Calculated properties

According to r2SCAN+rVV10, BaNiScSe3 [P-1] has a hole mass (at 8° from [11−1]) of 0.51 m_e, a hole mass (at 13° from a) of 2.1 m_e and a hole mass (at 3° from [011]) of 27 m_e.

At the r2SCAN+rVV10 level, C18H8N4O2 [C2/m, no. 12] shows a hole mass (at 15° from [101]) of 0.92 m_e, a hole mass (along b) of 4.0 m_e and a hole mass (at 32° from c) of 22 m_e.

According to r2SCAN+rVV10, the rubidium lead mercury telluride Rb2PbHg2Te4 [C2/m, no. 12] has a hole mass (along b) of 0.39 m_e, a hole mass (at 2° from c) of 0.74 m_e and a hole mass (at 2° from the normal to the bc plane) of 17 m_e.

At the r2SCAN+rVV10 level, the strontium yttrium copper telluride SrYCuTe3 [P2_1/m, no. 11] shows a hole mass (along b) of 0.27 m_e, a hole mass (at 9° from [101]) of 2.7 m_e and a hole mass (at 6° from [10−1]) of 21 m_e.

At the r2SCAN level, Ca2BN2Br [R-3m] shows a hole mass (in the ab plane) of 4.2 m_e.

According to r2SCAN+rVV10, (NH4)(N3O4) [P21/c] has a hole mass (at 7° from [10−1]) of 8.3 m_e, a hole mass (at 7° from [101]) of 13 m_e and a hole mass (along b) of 14 m_e.

At the r2SCAN+rVV10 level, the rubidium neodymium indium iodide RbNdIn2I6 [R3, no. 146] shows a hole mass (in the ab plane) of 0.74 m_e and a hole mass (along c) of 1.1 m_e.

At the r2SCAN+rVV10 level, the thallium strontium niobium oxide Tl2SrNb2O7 [C2/m, no. 12] shows a hole mass (along a) of 0.89 m_e, a hole mass (along b) of 1.2 m_e and a hole mass (normal to the ab plane) of 1.2 m_e.